I-Cu₂WSe₄ by r2SCAN and r2SCAN+rVV10 (remark: signs depend on the cell's orientation) → ionic part of the EO coefficient r41 0.29 pm/V, ionic part of the EO coefficient r63 0.46 pm/V
monoclinic ordered YAgTe₁.₅S₀.₅ (Cm, monoclinic) by r2SCAN and r2SCAN+rVV10 (remark: signs depend on the cell's orientation) → ionic part of the EO coefficient r33 -2.59 pm/V, ionic part of the EO coefficient r11 1.23 pm/V, ionic part of the EO coefficient r42 -1.45 pm/V, ionic part of the EO coefficient r23 -1.30 pm/V, ionic part of the EO coefficient r31 -0.60 pm/V, ionic part of the EO coefficient r53 -0.50 pm/V
BaSi2O2N2 (Cmc21) by r²SCAN (remark: signs depend on the cell's orientation) → ionic part of the EO coefficient r42 1.61 pm/V, ionic part of the EO coefficient r51 -0.52 pm/V, ionic part of the EO coefficient r13 -0.16 pm/V, ionic part of the EO coefficient r33 0.10 pm/V, ionic part of the EO coefficient r23 0.25 pm/V
CaGeN2 (I-42d) by r²SCAN (remark: signs depend on the cell's orientation) → ionic part of the EO coefficient r63 -2.04 pm/V, ionic part of the EO coefficient r41 -0.54 pm/V
orthorhombic Mg₂InPN₄ (Pmn2₁, orthorhombic) by r²SCAN (remark: signs depend on the cell's orientation) → ionic part of the EO coefficient r33 -1.22 pm/V, ionic part of the EO coefficient r23 0.70 pm/V, ionic part of the EO coefficient r42 0.42 pm/V, ionic part of the EO coefficient r51 0.34 pm/V, ionic part of the EO coefficient r13 0.64 pm/V
monoclinic TeS₂ (C2, monoclinic) by r2SCAN and r2SCAN+rVV10 (remark: signs depend on the cell's orientation) → ionic part of the EO coefficient r22 -11.3 pm/V, ionic part of the EO coefficient r61 0.18 pm/V, ionic part of the EO coefficient r12 -1.86 pm/V, ionic part of the EO coefficient r43 -2.35 pm/V, ionic part of the EO coefficient r32 -2.85 pm/V, ionic part of the EO coefficient r63 2.09 pm/V
triclinic MgGaAlTe₂Se₂ (P1, triclinic) by r2SCAN and r2SCAN+rVV10 (remark: signs depend on the cell's orientation) → ionic part of the EO coefficient r41 -0.72 pm/V, ionic part of the EO coefficient r52 -0.55 pm/V, ionic part of the EO coefficient r63 0.07 pm/V, ionic part of the EO coefficient r43 -0.53 pm/V, ionic part of the EO coefficient r22 -0.36 pm/V, ionic part of the EO coefficient r32 -0.18 pm/V
P2Te2O9 (Cc) by r²SCAN (remark: signs depend on the cell's orientation) → ionic part of the EO coefficient r33 3.38 pm/V, ionic part of the EO coefficient r51 -1.04 pm/V, ionic part of the EO coefficient r62 -0.69 pm/V, ionic part of the EO coefficient r31 -0.58 pm/V, ionic part of the EO coefficient r21 -0.12 pm/V, ionic part of the EO coefficient r23 -0.57 pm/V
monoclinic InGa₂N₃ (Cc, monoclinic) by r²SCAN (remark: signs depend on the cell's orientation) → ionic part of the EO coefficient r33 -1.30 pm/V, ionic part of the EO coefficient r11 0.99 pm/V, ionic part of the EO coefficient r62 -0.94 pm/V, ionic part of the EO coefficient r21 -0.92 pm/V, ionic part of the EO coefficient r13 0.67 pm/V, ionic part of the EO coefficient r51 0.64 pm/V
cubic Zn₃BeTe₄ (P4̄3m, cubic) by r2SCAN and r2SCAN+rVV10 (remark: signs depend on the cell's orientation) → ionic part of the EO coefficient r41 -0.05 pm/V